First-principles data

formula  symmetry  case  functional  remark  result
tetragonal CaGa2SnN4  I-42m, tetragonal  -  DFT-r2SCAN  -  ΔHf -0.47 eV per atom
trigonal BaFeOsO6  P312, trigonal  -  r2SCAN+U  -  calculated energy gap 0.14 eV
trigonal CaEu(OH)2Cl2  P3m1, trigonal  -  DFT-r2SCAN  -  principal EFG component Vzz at the Ca site 3.73 ×10²¹ V/m²; EFG asymmetry parameter η at the Ca site 0.00; size of the Ca NMR quadrupolar coupling CQ 3.68 MHz; highest nuclear quadrupole resonance frequency of calcium 0.789 MHz; principal EFG component Vzz at the Eu site 14.8 ×10²¹ V/m²; EFG asymmetry parameter η at the Eu site 0.00
ScPSe3S  P-1  Mg on Sc's site  r2SCAN+rVV10 with HSE06 band edges  further charges may be stable  ZPL position for electron capture by a center of charge 0 1.28 eV; reorganization energy for electron capture by the q = 0 defect 0.52 eV; avg. phonon energy (e⁻ capture at q = 0) 33 meV; lower limit of the Huang-Rhys parameter for electron capture at q = 0 15.8; classical electron capture barrier ΔEb (initial charge 0) 0.27 eV; emission maximum assuming radiative electron capture by a center of charge 0 0.75 eV
trigonal LiTlPuBr6  P-31c, trigonal  -  r2SCAN+rVV10  -  effective mass of holes in the a–b plane 1.1 mₑ; effective hole mass along the crystallographic c axis 0.84 mₑ
Ca3Zn4Si4  Immm  -  DFT-r2SCAN  -  mean imaginary part of the interband dielectric function from 800 to 2500 nm 14
monoclinic Fe2Pt2Cu3  C2/m, monoclinic  -  DFT-r2SCAN  -  C44 98.0 GPa; C55 47.9 GPa; C66 84.7 GPa; C15 -25.5 GPa; C25 -12.2 GPa; C35 15.5 GPa
tetragonal Ti3Fe2In  P4/mmm, tetragonal  -  DFT-r2SCAN  -  D(EF) 0.55 per eV per atom
BaPmAgTe3  Cmcm  -  r2SCAN+rVV10  4f levels left out  ΔE_hull 0.0 meV per atom; volumetric mass density 6.49 g cm⁻³; formation energy per atom including spin-orbit coupling -1.496 eV per atom
Ag7TeSe3  Cm  -  DFT-r2SCAN  -  n(Ag 4d) per atom summed over filled states 9.8; EF-referenced center of mass of the occupied Ag 4d partial DOS -3.87 eV; n(Te 5s) per atom summed over filled states 1.8; EF-referenced center of mass of the occupied Te 5s partial DOS -11.39 eV; n(Te 5p) per atom summed over filled states 4.7; EF-referenced center of mass of the occupied Te 5p partial DOS -2.69 eV
monoclinic NaNiF4  P2_1/c, monoclinic  -  r2SCAN+U  -  average volume per atom 11.9 Å^3/atom
triclinic C4H5N3S  P-1, triclinic  -  r2SCAN+rVV10  -  C24 1.2 GPa; C25 2.0 GPa; C26 -3.0 GPa; C34 0.8 GPa; C35 -0.2 GPa; C36 1.8 GPa